Computed values

r²SCAN+rVV10 run on triclinic C7H16F3NO3S (P-1) finished: elastic tensor component C24 = -0.7 GPa, elastic tensor component C25 = 0.1 GPa, elastic tensor component C26 = 0.2 GPa, elastic tensor component C34 = -0.1 GPa, elastic tensor component C35 = 0.7 GPa, elastic tensor component C36 = 0.3 GPa
r²SCAN+rVV10 run on KTbGeS4 (P21) finished: elastic tensor component C44 = 10.0 GPa, elastic tensor component C55 = 15.2 GPa, elastic tensor component C66 = 18.1 GPa, elastic tensor component C15 = -9.7 GPa, elastic tensor component C25 = 0.1 GPa, elastic tensor component C35 = 0.6 GPa
r2SCAN run on ScPt2Si (Cmcm) finished: elastic tensor component C11 = 240 GPa, elastic tensor component C12 = 165 GPa, elastic tensor component C13 = 143 GPa, elastic tensor component C22 = 264 GPa, elastic tensor component C23 = 93.5 GPa, elastic tensor component C33 = 409 GPa
r2SCAN run on monoclinic Pd5Cu2Au5 (C2/m) finished: elastic tensor component C11 = 207 GPa, elastic tensor component C12 = 147 GPa, elastic tensor component C13 = 148 GPa, elastic tensor component C22 = 205 GPa, elastic tensor component C23 = 160 GPa, elastic tensor component C33 = 194 GPa
r2SCAN run on monoclinic NdRuSi2 (P21/m) finished: elastic tensor component C44 = 72.0 GPa, elastic tensor component C55 = 65.7 GPa, elastic tensor component C66 = 81.2 GPa, elastic tensor component C15 = -13.9 GPa, elastic tensor component C25 = 22.1 GPa, elastic tensor component C35 = -19.1 GPa
r2SCAN run on TaW2MoB4 (Pmm2) finished: elastic tensor component C44 = 239 GPa, elastic tensor component C55 = 213 GPa, elastic tensor component C66 = 268 GPa
r2SCAN run on Pd2ZnAl2 (P-3m1) finished: elastic tensor component C11 = 200 GPa, elastic tensor component C12 = 100 GPa, elastic tensor component C13 = 93.9 GPa, elastic tensor component C33 = 248 GPa, elastic tensor component C44 = 53.2 GPa, elastic tensor component C14 = -14.7 GPa
r2SCAN run on monoclinic SrZnV2O7 (P21/c) finished: elastic tensor component C44 = 36.5 GPa, elastic tensor component C55 = 37.5 GPa, elastic tensor component C66 = 35.1 GPa, elastic tensor component C15 = 6.1 GPa, elastic tensor component C25 = -2.5 GPa, elastic tensor component C35 = -14.5 GPa
r²SCAN+rVV10 run on monoclinic SrY5Te6 (C2/m) finished: elastic tensor component C11 = 100 GPa, elastic tensor component C12 = 34.3 GPa, elastic tensor component C13 = 51.9 GPa, elastic tensor component C22 = 101 GPa, elastic tensor component C23 = 54.3 GPa, elastic tensor component C33 = 80.2 GPa
r2SCAN run on orthorhombic MgRhP (Pnma) finished: elastic tensor component C11 = 244 GPa, elastic tensor component C12 = 78.3 GPa, elastic tensor component C13 = 88.3 GPa, elastic tensor component C22 = 217 GPa, elastic tensor component C23 = 141 GPa, elastic tensor component C33 = 238 GPa
r²SCAN+rVV10 run on monoclinic CsGaS3 (P21/c) finished: elastic tensor component C46 = 0.5 GPa
r2SCAN run on monoclinic CaP7 (P21/c) finished: elastic tensor component C11 = 68.7 GPa, elastic tensor component C12 = 27.0 GPa, elastic tensor component C13 = 34.0 GPa, elastic tensor component C22 = 135 GPa, elastic tensor component C23 = 21.3 GPa, elastic tensor component C33 = 60.2 GPa
r2SCAN run on triclinic Y6CrGe2S14 (P1) finished: elastic tensor component C24 = -0.2 GPa, elastic tensor component C25 = 3.0 GPa, elastic tensor component C26 = -1.9 GPa, elastic tensor component C34 = 0.4 GPa, elastic tensor component C35 = -1.9 GPa, elastic tensor component C36 = 1.0 GPa
r2SCAN run on monoclinic SrPb2Br6·5H2O (C2/c) finished: elastic tensor component C11 = 34.7 GPa, elastic tensor component C12 = 13.2 GPa, elastic tensor component C13 = 12.5 GPa, elastic tensor component C22 = 35.2 GPa, elastic tensor component C23 = 16.0 GPa, elastic tensor component C33 = 47.8 GPa
r2SCAN run on MnFeRh4Al2 (P4/mmm) finished: elastic tensor component C11 = 370 GPa, elastic tensor component C12 = 118 GPa, elastic tensor component C13 = 143 GPa, elastic tensor component C33 = 338 GPa, elastic tensor component C44 = 128 GPa, elastic tensor component C66 = 98.7 GPa
r2SCAN run on BaAuZn (P-6m2) finished: elastic tensor component C11 = 69.0 GPa, elastic tensor component C12 = 51.1 GPa, elastic tensor component C13 = 30.2 GPa, elastic tensor component C33 = 48.6 GPa, elastic tensor component C44 = 10.9 GPa
r2SCAN run on orthorhombic Cs2Li3GaO4 (Ibam) finished: elastic tensor component C44 = 12.5 GPa, elastic tensor component C55 = 13.9 GPa, elastic tensor component C66 = 51.0 GPa
r2SCAN run on cubic CaScMg4 (F-43m) finished: elastic tensor component C11 = 63.2 GPa, elastic tensor component C12 = 27.5 GPa, elastic tensor component C44 = 32.6 GPa
r2SCAN run on triclinic Zr6RuO (P-1) finished: elastic tensor component C45 = -1.8 GPa, elastic tensor component C46 = -0.9 GPa, elastic tensor component C56 = -2.7 GPa
r²SCAN+U+rVV10 run on monoclinic FeC6O4Cl2·3H2O (C2/c) finished: elastic tensor component C46 = 0.2 GPa
r2SCAN run on orthorhombic Al3O3N (Pnma) finished: elastic tensor component C44 = 198 GPa, elastic tensor component C55 = 203 GPa, elastic tensor component C66 = 95.0 GPa
r2SCAN run on tetragonal NbPd (P4/mmm) finished: elastic tensor component C11 = 361 GPa, elastic tensor component C12 = 102 GPa, elastic tensor component C13 = 148 GPa, elastic tensor component C33 = 328 GPa, elastic tensor component C44 = 115 GPa, elastic tensor component C66 = 16.4 GPa
r2SCAN run on Sr4PdGa3 (Pmm2) finished: elastic tensor component C44 = 21.5 GPa, elastic tensor component C55 = 15.3 GPa, elastic tensor component C66 = 21.6 GPa
r2SCAN run on Fe2SnP (Pmmn) finished: elastic tensor component C44 = 79.2 GPa, elastic tensor component C55 = 70.1 GPa, elastic tensor component C66 = 113 GPa